Computed values

beryllium cadmium tin phosphide BeCdSn₂P₄ [I4̄, No. 82] / r2SCAN+rVV10 / unit cell volume: 357.1 Å³ / number of atoms in the cell: 16
cesium neodymium holmium telluride Cs₃Nd₂HoTe₆ [C2/m, No. 12] / r2SCAN+rVV10 / unit cell volume (24 atoms): 964.6 Å³
CuSe6Br2 [P-1] / r2SCAN+rVV10 / unit cell volume (Z = 1): 232.5 Å³
zirconium molybdenum silicide ZrMoSi [P6̄2m, No. 189] / DFT (r2SCAN) / unit cell volume (9 atoms): 151.6 Å³
GaAlSbAs [Cm, No. 8] / PET-OMat-S (machine-learned potential) / unit cell volume: 430.0 Å³ / number of formula units Z: 4
sodium palladium gold oxide NaPdAuO₄ [Imma, No. 74] / DFT (r2SCAN) / unit cell volume: 371.6 Å³ / number of formula units Z: 4 / volume per atom: 13.27 Å³
Ti₂Sn intermetallic [P6₃/mmc, No. 194] / HSE03 / unit cell volume: 107.9 Å³ / number of formula units Z: 2
CoP₃ skutterudite / r2SCAN, at 300 K with vibrations / unit cell volume (Z = 8): 458.6 Å³
Ti₂Zr₂Si₃Ge [Pm, No. 6] / DFT-LDA / unit cell volume: 126.9 Å³ / number of formula units Z: 1
Ge₂ZrSnO₆ [P4/mmm, No. 123] / DFT (r2SCAN) / unit cell volume (10 atoms): 134.3 Å³
Pd / PET-OMat-S (machine-learned potential) / unit cell volume: 61.32 Å³ / number of atoms in the cell: 4
Ti2GaC [R3m] / hybrid DFT (HSE06) / unit cell volume (hexagonal axes): 162.3 Å³ / number of formula units Z: 3 / volume per atom: 13.52 Å³